Computed values

crystal	space group	case	method	result
RbZn2(HPO4)(PO4)	P-1	interstitial O, in the growth that favours it most	r2SCAN with HSE06 band edges	E_form at the VBM (q = +1) 1.77 eV; E_form at the VBM (q = 0) 2.95 eV; E_form at the VBM (q = -1) 5.42 eV; E_form at the VBM (q = -2) 9.52 eV
MgPd3B	P4/mbm	-	DFT (r2SCAN)	density of electronic states at εF 0.37 per eV per atom
ZrTi2Pd5	Imm2	-	DFT-PBEsol	DOS within ~0.4 eV of EF 0.717 states/eV per atom
VCr3Al2C2	P3m1	-	DFT (r2SCAN)	average volume per atom 11 Å³/atom
Rb2CeNpO6	Fm-3m	-	DFT (r2SCAN)	nearest-neighbour bond length d(Np–O) 2.07 angstrom; nearest-neighbour bond length d(Ce–O) 2.26 angstrom; nearest-neighbour bond length d(Rb–O) 3.07 angstrom
YNiSn	Pnma	-	PBEsol+DMFT at 600 K with a fixed double counting, paramagnetic	charge gap of the paramagnetic DMFT solution 0.0 eV; DMFT mass enhancement 1/Z 1.16; DMFT-calculated electronic heat capacity coefficient per f.u. 5.0 mJ/(mol K²); largest DMFT instantaneous on-site magnetic moment (z component) 0.99 μB; largest persistent on-site moment along one axis in the paramagnetic DMFT solution 0.10 μB
Cs2NpO2S2	C2/m	-	r2SCAN+rVV10	magnetic moment 0.0 Bohr magnetons per atom
Cs2MnCl6	Fm-3m	(111) surface	r2SCAN+U+rVV10	surface ionization potential 6.8 eV
CuZnRhO4	Imma	-	DFT (r2SCAN)	G 60.0 GPa; elastic modulus (E) 163 GPa; Poisson's ratio ν 0.36; theoretical density 6.63 g/cm3; incompressibility K 188 GPa; universal elastic anisotropy (AU) 0.36
RhPd4Pt4	I4/mmm	-	DFT (r2SCAN)	average interband dielectric loss factor ε″ over the 800–2500 nm band 56
Cr2FeZnN	P4/mmm	-	DFT (r2SCAN)	CIELAB lightness L* 74; CIE a* 4; CIELAB b* 2; C* (CIELAB color) 4
FePd4Cu4	I4/mmm	-	DFT (r2SCAN)	bare plasma frequency ωpl 5.71 eV; root-mean-square Fermi velocity 6.75 ×10⁵ m/s; bulk resistivity × electron mean free path 11.9 ×10⁻¹⁶ Ω m²; lowest Drude plasma frequency 5.67 eV; largest principal plasma frequency 5.77 eV; figure of merit ρλ along the optimal transport axis 10.8 ×10⁻¹⁶ Ω m²
Zn4SeS3	P-43m	Se on Zn's site, in the growth that favours it most	r2SCAN with HSE06 band edges	E_form (EF at midgap) 2.18 eV
CaMg2Pt2	P4/mbm	-	DFT (r2SCAN)	N(EF) with SOC 0.35 per eV per atom; cohesive energy with SOC 3.94 eV per atom
Cu3Ta7O19	P6_3/m	conduction electrons	r2SCAN+SOC	S at carrier concentration 1e+18 cm⁻³ and T = 300 K -572 uV/K; S at carrier concentration 1e+19 cm⁻³ and T = 300 K -376 uV/K; S at carrier concentration 1e+20 cm⁻³ and T = 300 K -190 uV/K; S at carrier concentration 1e+21 cm⁻³ and T = 300 K -31 uV/K
La2MgTiO6	P21/c	-	hybrid DFT (HSE06)	formation energy per atom -3.4 eV per atom
V3NiPt4	Pmmm	-	DFT (r2SCAN)	density of electronic states at εF 0.78 per eV per atom
UCr6P4	P-6m2	-	DFT (r2SCAN)	mean atoms-in-molecules (AIM) basin volume for U 19.0 Å3; mean atoms-in-molecules (AIM) basin volume for Cr 10.8 Å3; mean atoms-in-molecules (AIM) basin volume for P 17.4 Å3
BaRhAs	P2_13	-	r2SCAN+rVV10	small-sphere absorption in water over the 400–700 nm range 19 μm²/μm³; small-sphere absorption in water over the 700–1350 nm range 6.9 μm²/μm³
PdPtIn2	Fm-3m	-	DFT (r2SCAN)	R(450 nm) 43 %; R(550 nm) 43 %; R(633 nm) 42 %; R(650 nm) 50 %
Au2Cu	P4/nmm	-	DFT (r2SCAN)	average volume per atom 16 Å³/atom
orthorhombic Y2TiO5	-	(2 1 0) surface, outermost layer 4 O, subsurface O, from the bulk band edges	hybrid DFT (HSE06)	surface ionization potential 7.3 eV
CsSmSiS4	P2_12_12_1	substitutional Mg on the Sm site	r2SCAN+rVV10 with HSE06 band edges	zero-phonon energy for electron capture at a centre of charge 0 2.86 eV; relaxation energy for electron capture in charge state 0 1.16 eV; emission peak energy for radiative electron capture in charge state 0 1.69 eV; emission FWHM at 300 K for electron capture in charge state 0 0.61 eV
Cs7KTl4Mn4Br8Cl16	C2	-	r2SCAN+rVV10	magnetic moment 0.0 Bohr magnetons per atom